Calculations on MnRh4Ga3 (space group R-3m) with DFT (r2SCAN) yield a number of electrons in occupied 3d states per Mn atom of 5.5, an occupied Mn 3d band center relative to the Fermi level of -2.99 eV, a number of electrons in occupied 4d states per Rh atom of 8.4, an occupied Rh 4d band center relative to the Fermi level of -2.90 eV, a number of electrons in occupied 4s states per Ga atom of 1.0 and an occupied Ga 4s band center relative to the Fermi level of -7.82 eV. With r2SCAN+rVV10, we obtain for Tl3BiI4Br2 (space group C2) a number of electrons in occupied 6s states per Tl atom of 2.0, a normalized first moment of the occupied Tl 6s projected density of states about the VBM of -4.05 eV, a number of electrons in occupied 6p states per Tl atom of 0.9, a number of electrons in occupied 6s states per Bi atom of 2.0, a normalized first moment of the occupied Bi 6s projected density of states about the VBM of -10.37 eV and a number of electrons in occupied 6p states per Bi atom of 2.2. With r2SCAN+U, we obtain for BaNp(PO4)2 (space group C2/c) a number of electrons in occupied 5p states per Ba atom of 6.0, a normalized first moment of the occupied Ba 5p projected density of states about the VBM of -10.58 eV, a number of electrons in occupied 6d states per Np atom of 1.4, a normalized first moment of the occupied Np 6d projected density of states about the VBM of -4.17 eV, a number of electrons in occupied 5f states per Np atom of 3.6 and a normalized first moment of the occupied Np 5f projected density of states about the VBM of -0.66 eV. With r2SCAN+rVV10, we obtain for Ba8Bi5Sb (space group I-4) a number of electrons in occupied 5s states per Sb atom of 1.8, an occupied Sb 5s band center relative to the Fermi level of -7.68 eV, a number of electrons in occupied 5p states per Sb atom of 4.8 and an occupied Sb 5p band center relative to the Fermi level of -0.83 eV.